yttrium tantalate (YTaO4) [I-4m2]
functional: PBE
volume of the unit cell: 177.9 Å³
number of formula units Z: 2

CaMgHg2Al2 [P-3m1]
functional: r2SCAN
volume of the unit cell (6 atoms): 130.7 Å³
volume per atom: 21.78 Å³

indium(III) antimonide (InSb) [Cmcm]
functional: SevenNet-0 (machine-learned potential)
remark: doubtful
volume of the unit cell: 720.1 Å³
number of formula units Z: 12
volume per atom: 30.00 Å³

Cs3Ag2Cl2Br3 [I4/mmm]
functional: rMS-RPBEl
volume of the unit cell: 836.1 Å³
number of formula units Z: 2

CsPCl6 [R-3m]
functional: r²SCAN+rVV10
volume of the unit cell (hexagonal axes): 650.9 Å³
number of atoms in the cell: 24

Li5Cd2 [R-3m]
functional: r2SCAN
volume of the unit cell (hexagonal axes): 384.4 Å³
number of atoms in the cell: 21

AlB3P2Sb2 [Cmm2]
functional: r2SCAN
volume of the unit cell (Z = 2): 272.7 Å³

BiPbBaTlAsF5 [P3m1]
functional: rev-vdW-DF2
volume of the unit cell: 228.0 Å³
number of formula units Z: 1

PbBa3O4 [Amm2]
functional: WC
volume of the unit cell: 324.6 Å³
number of formula units Z: 2
volume per atom: 20.29 Å³

Y2GaSn2 [C2/m]
functional: HSE06
volume of the unit cell: 254.7 Å³
number of atoms in the cell: 10
volume per atom: 25.47 Å³

ZnCu5Sc6 [Cmmm]
functional: PBEsol
volume of the unit cell: 402.3 Å³
number of atoms in the cell: 24
volume per atom: 16.76 Å³

SnCdO2 [P4mm]
functional: PET-OMAD-S+D3(BJ) (machine-learned potential)
volume of the unit cell: 61.31 Å³
number of atoms in the cell: 4

GdBa2KS4 [I-42m]
functional: r2SCAN
volume of the unit cell (16 atoms): 458.1 Å³
volume per atom: 28.63 Å³

Ga2SiS [I-42d]
functional: PET-OMAD-S+D3(BJ) (machine-learned potential)
volume of the unit cell (Z = 4): 330.8 Å³

NbTaAg2O6 [R-3]
functional: PBEsol
volume of the unit cell (hexagonal axes): 358.5 Å³
number of formula units Z: 3

In2MnS2Se2 [P1]
functional: r2SCAN
volume of the unit cell: 187.5 Å³
number of formula units Z: 1

HfZrV2O8 [P422]
functional: PBEsol
volume of the unit cell: 123.0 Å³
number of formula units Z: 1

TlSbTeSe [Pm]
functional: r²SCAN+rVV10
volume of the unit cell: 125.7 Å³
number of formula units Z: 1
volume per atom: 31.42 Å³

In2Al5N4As3 [R3m]
functional: PBEsol
volume of the unit cell (hexagonal axes): 659.0 Å³
number of atoms in the cell: 42
volume per atom: 15.69 Å³

Li3TiTaSi2O10 [Cmme]
functional: PBEsol
volume of the unit cell: 728.3 Å³
number of formula units Z: 4
volume per atom: 10.71 Å³

MoW3Si8 [P4/mmm]
functional: r²SCAN+SOC
volume of the unit cell (12 atoms): 160.8 Å³

Cr3CuS5 [Pna2_1]
functional: r2SCAN
volume of the unit cell: 609.8 Å³
number of formula units Z: 4

AgBa3O [C2/m]
functional: r²SCAN+rVV10
volume of the unit cell (20 atoms): 750.6 Å³

ZnNiCoZr [F-43m]
functional: PBEsol
volume of the unit cell: 214.4 Å³
number of atoms in the cell: 16